{"formula": "Cd2ZrF8·6H2O", "sg": "C2/c", "xc": "r2SCAN+rVV10 shifted to the HSE06 gap", "onset of direct absorption at 1 per μm [eV]": 6.99, "calculated onset above band gap [eV]": 0.29, "onset of direct absorption at 10 per μm [eV]": 8.29, "direct absorption at 589 nm [per μm]": 0.00, "efficiency of an ideal solar cell 0.5 μm thick by direct absorption [%]": 0.0}